Computed values

Task: estimate the PET-OMAD, anharmonic (SCPH) (on a structure that the potential relaxed and DFT didn't) result for RbSn3SbTe5 (Cm) (temperature: 300).
Answer: lowest static phonon frequency in the supercell at room temperature (SCPH, machine-learned potential) 12 cm-1, static-limit frequency of the lowest-lying mode that doubles the unit cell, from SCPH at room temperature with a machine-learned force field 13 cm-1, static ω(Γ) of the lowest optical mode, if IR-active, at room temperature (SCPH, MLIP) 14 cm-1, anharmonicity measure σ^A at room temperature (SCPH, MLIP) 0.39, F_vib(300 K, SCPH, MLIP) -83.7 meV/atom and onset temperature of phonon stability (SCPH, ML potential) 40 K

Q: What does DFT-LDA give for a two-dimensional crystal of InS (indium monosulfide) (P-6m2) (1 layer thick)?
A: The cleavage energy Ecl is 0.19 J/m2.

Q: What does r²SCAN+rVV10 give for LaPtSb (F-43m)?
A: The volume per atom is 26.3 A^3/atom.

Q: What does DFT (PBE) give for RbAu4In2 (I4/mcm)?
A: The density is 10.66 g/cm3, the decomposition energy (negative if stable) is -4 meV/atom, the cohesive energy per atom is 2.78 eV atom⁻¹ and the density of states at the Fermi level is 0.30 per eV per atom.

Task: estimate the DFT (PBE) result for LiFe6Ge3Si (R3m) (ε = -3.6% along [0001], all other strain components zero).
Answer: N(E) within ~0.4 eV of EF 0.753 states/eV per atom, spin polarization around the Fermi energy -54.88 %, largest single-site spin moment (m_max) 1.574 Bohr magnetons and uniaxial tensile stress (negative in compression) -10.30 GPa

Q: What does r²SCAN+rVV10 give for Hf2Sb (I4/mmm)?
A: The volume per atom is 21.4 A^3/atom.

Task: estimate the r2SCAN meta-GGA result for TlCu2TaS4 (Ama2).
Answer: calculated band gap 1.99 eV

Q: What does PET-OMat-S (machine-learned potential) give for B2 AuY (Pm-3m) (remark: without LO-TO splitting)?
A: The highest optical phonon frequency at Γ is 95 cm-1.

Q: What does PBEsol0 give for 2H-SiC (P63mc) (+1.6% biaxial strain in the (0001) plane, other dimensions held)?
A: The calculated lowest direct bandgap is 5.545 eV.
When unstrained SiC (3C, F-43m) is measured, the smallest direct gap is 6.0 eV (298 K).

Task: estimate the r²SCAN+rVV10 with independent particles and HSE06's gap, at long wavelengths result for ScOCl (scandium oxychloride) (Pmmn).
Answer: zero-frequency birefringence at the independent-particle level 0.100 and n(0) (IPA) 1.85

Q: What does DFT-LDA give for Al3BS6 (P1)?
A: The absorption length at 30.4 nm (TDDFT) is 275.1 nm, the absorption length at 58.4 nm (TDDFT) is 19.6 nm, the reflectivity at 30.4 nm (TDDFT) is 0.27 %, the reflectivity at 58.4 nm (TDDFT) is 11.1 % and the absorption length ratio L_abs(30.4 nm)/L_abs(58.4 nm) is 14.1.

Task: estimate the DFT (PBE) result for Sc2TaGa2 (I4_1/amd).
Answer: density 6.88 g/cm3, decomposition energy (negative if stable) 19 meV/atom, cohesive energy per atom 4.79 eV atom⁻¹ and density of states at the Fermi level 0.86 per eV per atom

Q: What does DFT (PBEsol) give for Pd5HgSe (P4/mmm)?
A: The E_form is -0.24 eV atom⁻¹.

Task: estimate the r2SCAN meta-GGA result for KBeB3N4 (Pmc2_1).
Answer: E_form -1.25 eV atom⁻¹

Task: estimate the PBEsol+DMFT at 600 K, paramagnetic result for MgTi2O4 (Fd-3m) (double counting: following, kelvin: 600).
Answer: DMFT gap in the paramagnetic phase 0.0 eV, DMFT mass enhancement 1/Z 2.0, DMFT electronic specific heat coefficient per formula unit 22.7 mJ/(mol K²), maximum persistent local magnetic moment along one axis in the paramagnetic state (DMFT) 0.5 Bohr magnetons and largest instantaneous local magnetic moment along one axis from DMFT 1.34 Bohr magnetons

Q: What does r2SCAN meta-GGA give for GdNb2Mo3H4 (P4/mmm)?
A: The density is 8.65 g/cm3, the cohesive energy per atom is 4.57 eV atom⁻¹ and the density of states at the Fermi level is 0.32 per eV per atom.

Task: estimate the r2SCAN meta-GGA result for KNa2VO4 (Pmn21).
Answer: density 2.68 g/cm3, decomposition energy (negative if stable) 6 meV/atom and cohesive energy per atom 4.74 eV atom⁻¹

Q: What does HSE06 hybrid DFT give for K2NiI6 (P4/mnc)?
A: The calculated band gap is 0.47 eV.

Task: estimate the DFT (PBE) result for TiO (titanium monoxide) (Pm-3m).
Answer: E_form -2.45 eV atom⁻¹
As measured, TiO (phase not stated) has a formation enthalpy of -542.9 kJ/mol (298 K).

Q: What does PBE+D3(BJ) give for a two-dimensional crystal of TaSSe (P2_1/m) (1 layer thick)?
A: The cleavage energy Ecl is 0.53 J/m2.

Task: estimate the G0W0 with spin-orbit coupling result for anti-Ruddlesden-Popper Sr4Sb2O.
Answer: calculated band gap 1.91 eV

Task: estimate the HSE06 hybrid DFT result for KNbI6 (R-3).
Answer: calculated smallest direct gap 1.36 eV

Task: estimate the r²SCAN, of the electrons alone, at long wavelengths result for NaAlS2 (I-42d).
Answer: linear birefringence 0.003 and optical index n 1.950

Q: What does r²SCAN+rVV10 give for Na2CaSe2 (Pbcn)?
A: The net magnetization is 0.00 μB/atom.

Task: estimate the BEEF-vdW result for L12 HfPt3 (Pm-3m).
Answer: density 19.09 g/cm3 and density of states at the Fermi level 0.06 per eV per atom

Q: What does HSE06 hybrid DFT give for Er2CuO4 (I4/mmm) (remark: 4f levels left out)?
A: The calculated smallest direct gap is 3.31 eV.

Task: estimate the r²SCAN+rVV10 result for a (001)-oriented VRuSb surface (I4mm).
Answer: surface energy per unit area 0.17 J/m2

Q: What does DFT (PBEsol) give for RhNiAg2 (P4/mmm)?
A: The volume per atom is 14.3 A^3/atom.

Q: What does WC give for ZnO (zinc oxide) (F-43m)?
A: The electron effective mass m* is 0.12 m_e.
Experimentally, ZnO (phase not stated) has an electron mass of 0.27 m_e (4 K).

Q: What does r²SCAN+rVV10 give for IF3 (Cmcm)?
A: The volume per atom is 16.8 A^3/atom.

Q: What does r²SCAN+rVV10 give for CuAu-ordered Ga2AsP?
A: The volume per atom is 21.2 A^3/atom.

Q: What does r2SCAN meta-GGA give for RbHg2 (Imma)?
A: The density is 7.76 g/cm3, the decomposition energy (negative if stable) is -17 meV/atom, the cohesive energy per atom is 0.85 eV atom⁻¹ and the density of states at the Fermi level is 0.54 per eV per atom.
In the lab, it shows a density of 8.06 g/cm³ (KHg2 type).